DFT results

crystal; space group; method; result
CaMgNiH4; P213; r²SCAN; "largest Pockels coefficient 7.38 pm/V; largest n3r 122 pm/V; largest n3r over the permittivity along the field 5.20 pm/V; refractive index 2.546"
K2AgBi; Cmcm; r2SCAN+rVV10; "largest Pockels coefficient 0.00 pm/V; largest n3r 0.00 pm/V; largest n3r over the permittivity along the field 0.00 pm/V"
In2SnTe4; I-4; r2SCAN and r2SCAN+rVV10; "largest Pockels coefficient 18.9 pm/V; largest n3r 889 pm/V; largest n3r over the permittivity along the field 27.9 pm/V"
CuZn2GaTe4; I-42m; r2SCAN and r2SCAN+rVV10; "largest Pockels coefficient 5.08 pm/V; largest n3r 147 pm/V; largest n3r over the permittivity along the field 12.7 pm/V"
Ba2ZnGe2OS6; P-421m; r²SCAN; "largest Pockels coefficient 0.89 pm/V; largest n3r 8.19 pm/V; largest n3r over the permittivity along the field 0.96 pm/V"
MgZn2S3; Cmc21; r²SCAN; "largest Pockels coefficient 1.05 pm/V; largest n3r 11.1 pm/V; largest n3r over the permittivity along the field 1.39 pm/V"
TlClO3; R3m; r²SCAN; "largest Pockels coefficient 10.3 pm/V; largest n3r 59.9 pm/V; largest n3r over the permittivity along the field 3.70 pm/V"
half-Heusler ZrIrSb; -; r²SCAN; "largest Pockels coefficient 0.22 pm/V; largest n3r 12.2 pm/V; largest n3r over the permittivity along the field 0.58 pm/V; refractive index 3.832"
high-temperature La2WO6; -; r²SCAN; "largest Pockels coefficient 1.13 pm/V; largest n3r 10.2 pm/V; largest n3r over the permittivity along the field 0.41 pm/V"